crystal	symmetry	method	result
SrBiZnVO6	Pnma	r²SCAN	unit cell volume (40 atoms) 599.6 Å³; volume per atom 14.99 Å³
ordered Zn0.5Cd0.5Se0.75Te0.25	P3m1	PBEsol	unit cell volume (8 atoms) 213.4 Å³
Mn7FeNi8	Fmmm	PET-OMat-S (machine-learned potential)	unit cell volume 785.5 Å³; number of formula units Z 4
monoclinic SrC2	-	HSE06	unit cell volume 231.8 Å³; number of atoms in the cell 12
AgSbCl6	R-3	r²SCAN+rVV10	unit cell volume (hexagonal axes, 24 atoms) 595.4 Å³
MnPdSO6	P-31c	r²SCAN+U	unit cell volume 183.2 Å³; number of atoms in the cell 18; volume per atom 10.18 Å³
aluminum nitride AlN	F-43m	PBE	unit cell volume 85.05 Å³; number of formula units Z 4
FeCo2Ir2 intermetallic	R-3m	r²SCAN	unit cell volume (hexagonal axes) 189.8 Å³; number of atoms in the cell 15
ZnGeP2	Aem2	r²SCAN	unit cell volume 638.6 Å³; number of formula units Z 8; volume per atom 19.95 Å³
C2H6N10O2	P-1	PET-OMat-S+D3(BJ) (machine-learned potential)	unit cell volume 182.8 Å³; number of atoms in the cell 20
LaNbSe4	P-1	r²SCAN+rVV10	unit cell volume 626.2 Å³; number of formula units Z 4
ordered Hg0.25Zn0.75Se	R3m	Stillinger-Weber (force field)	unit cell volume (hexagonal axes) 576.4 Å³; number of atoms in the cell 24; volume per atom 24.02 Å³
nickel vanadium oxide Ni3VO5	Cm	r²SCAN+U	unit cell volume (18 atoms) 179.6 Å³
KNCO	R3m	vdW-DF-cx	unit cell volume (hexagonal axes) 235.4 Å³; number of formula units Z 3
Ta2NbVS8	Pmm2	r²SCAN+D3(BJ)	unit cell volume 231.0 Å³; number of atoms in the cell 12
SrCaPCl	P3m1	r²SCAN	unit cell volume (Z = 1) 125.1 Å³; volume per atom 31.28 Å³
TiCoAl4 intermetallic	R-3m	PET-OMat-S (machine-learned potential)	unit cell volume (hexagonal axes) 312.6 Å³; number of formula units Z 3
sodium indium gallium hydride Na2InGaH4	Amm2	LDA	unit cell volume 236.8 Å³; number of formula units Z 2
RbBeSb	P63/mmc	r²SCAN+rVV10	unit cell volume 175.9 Å³; number of atoms in the cell 6
potassium sodium vanadium bromide KNa2VBr6	R3	r²SCAN+U+rVV10	unit cell volume (hexagonal axes) 893.1 Å³; number of atoms in the cell 30
barium iridium oxide Ba8IrO2	C2/m	r²SCAN	unit cell volume (22 atoms) 1099 Å³
hafnium tantalum iridium oxide Hf2TaIrO8	Cmm2	PBEsol	unit cell volume 284.2 Å³; number of atoms in the cell 24
MnPt5 intermetallic	P-62m	r²SCAN	unit cell volume 91.26 Å³; number of atoms in the cell 6; volume per atom 15.21 Å³
Mg4ZnS4Se	R3m	PBEsol	unit cell volume (hexagonal axes) 675.8 Å³; number of formula units Z 3